DFT results

Calculations on MgHgTe2 (Pmn21) with PET-OMat-S (machine-learned potential) yield a lowest zone-centre optic mode frequency (negative when imaginary) of 18.82 cm^-1, an orientation-averaged phonon thermal conductivity at 300 K of 1.251 W/mK and a directionally averaged lattice thermal conductivity at 300 K without isotope scattering of 1.260 W/mK.
Calculations on Mg4Pd3In (P4/mmm) with DFT-PBEsol yield a lowest zone-centre optic mode frequency (negative when imaginary) of 67.91 cm^-1.
With DFT-PBEsol, we obtain for Hf2PbC (P63/mmc) a lowest zone-centre optic mode frequency (negative when imaginary) of 45.00 cm^-1.
With r²SCAN+D3(BJ), we obtain for KGeO6I (P312) (+2.4% strain along the [1-100] axis, no transverse cell relaxation) a lowest zone-centre optic mode frequency (negative when imaginary) of 109.1 cm^-1, an average ε∞ of 2.940 and a n_avg (long-wavelength limit, mean over directions) of 1.715.
With DFT-HSE06, we obtain for Nb4Co3Ir (I4/mmm) (-4.5% strain along the [110] axis, no transverse cell relaxation) a lowest zone-centre optic mode frequency (negative when imaginary) of 12.22 cm^-1.
With MACE-MPA-0 (machine-learned potential), we obtain for Mg3HgO4 (Pmm2) a lowest zone-centre optic mode frequency (negative when imaginary) of 29.24 cm^-1.
With DFT-PBEsol, we obtain for Al5As4Sb (I-4) (uniaxial strain ε = -1.6% along [001]) a lowest zone-centre optic mode frequency (negative when imaginary) of 93.67 cm^-1, an orientation-averaged phonon thermal conductivity at 300 K of 35.93 W/mK, a basal-plane (⊥ c) lattice thermal conductivity at T = 300 K of 36.78 W/mK, a lattice thermal conductivity in the c direction at 300 K of 34.24 W/mK and a directionally averaged lattice thermal conductivity at 300 K without isotope scattering of 36.25 W/mK.
Calculations on Co3Ga2Ge (Cmmm) (+1.2% shear deformation between [100] and [001]) with DFT-PBEsol yield a lowest zone-centre optic mode frequency (negative when imaginary) of 97.13 cm^-1.